Simulation summary

ScNi4Si2 (P42/mnm) by r²SCAN => 400–700 nm absorption cross section per volume of a sphere in water in the small-particle limit 20 μm²/μm³, 700–1350 nm absorption cross section per volume of a sphere in water in the small-particle limit 4.7 μm²/μm³
K2Al2Se3S (P1) by HSE => Se–neighbour distance averaged over the 2 closest atoms 2.393 Å
Bi2MnBr8 (C2/m) by r2SCAN+U+rVV10 => electron density-of-states effective mass 0.50 m_e, conduction band effective density of states N_c at room temperature 8.8e+18 cm^-3, energy difference from the first conduction band to the next with the same spin 0.22 eV, opposite-spin CB edge relative to the overall CB minimum 0.05 eV, effective mass of holes 2.1 m_e, hole density-of-states effective mass 2.6 m_e
Y12Cu6Bi (Im-3) by r²SCAN => Y 4d PDOS per atom integrated over occupied states 2.1, occupied Y 4d band center relative to the Fermi level -1.58 eV, Cu 3d PDOS per atom integrated over occupied states 9.7, occupied Cu 3d band center relative to the Fermi level -3.59 eV, Bi 6s PDOS per atom integrated over occupied states 1.7, occupied Bi 6s band center relative to the Fermi level -11.54 eV
FrLiBeF4 (P21/c) by r²SCAN => Be–F nearest-neighbor distance 1.55 Å, Li–F nearest-neighbor distance 1.82 Å, Fr–F nearest-neighbor distance 3.09 Å
CaCrGe3 (P63/mmc) by r²SCAN => electric field gradient V_zz at Ca 0.49 ×10²¹ V/m², electric field gradient asymmetry η at the calcium nucleus 0.00, abs(C_Q) for Ca 0.487 MHz, maximum calcium nuclear quadrupole resonance (NQR) frequency 0.104 MHz, electric field gradient V_zz at Cr -0.28 ×10²¹ V/m², electric field gradient asymmetry η at the chromium nucleus 0.00
RePd3 (P-6m2) by r2SCAN+rVV10, from the optical spectrum => plasma frequency of the conduction electrons 6.45 eV
Sr4Au5Zn2 (P2/m) by r²SCAN => Au 5d PDOS per atom integrated over occupied states 9.9, occupied Au 5d band center relative to the Fermi level -4.65 eV, Zn 3d PDOS per atom integrated over occupied states 10, occupied Zn 3d band center relative to the Fermi level -7.65 eV
CsCl-type HoMg(100) deposited on chalcopyrite CaGeN2(001) by r2SCAN+rVV10 (remark: this method failed a lab check: work of separation) => W_sep 3.45 J m⁻²
lanthanum magnesium aluminate (P63mc) by HSE => calculated VBM–CBM gap 6.87 eV
HfCo5 (F-43m) by r²SCAN => K_0 180 GPa
La4Cu6MnS10 (P-1) by r²SCAN => magnetic moment 0.24 μB per atom
Sr2PtZn6 (P-3m1) by r²SCAN => imaginary part of the interband dielectric function at 3 eV 7.2, imaginary part of the interband dielectric function at 5 eV 3.9
KBaFeWO5F (C2) by r2SCAN+U => theoretical density 6.31 g/cm^3, E_compound − E_competing phases 27 meV/atom
silver indium ditelluride (I-42m), +1% biaxial strain in the (110) plane by GGA-PBEsol => strain energy 0.938 meV/atom, average in-plane stress (σ_xx + σ_yy)/2 (tensile > 0) 0.443 GPa
Mn2Fe3Nb(PO4)6 (R3) by r2SCAN+U => valence-band effective DOS at room temperature 4.4e+20 cm^-3, E(VB) − E(VB−1) in the spin channel of the valence-band maximum 0.00 eV, energy separation between the spin-up and spin-down valence-band maxima 0.33 eV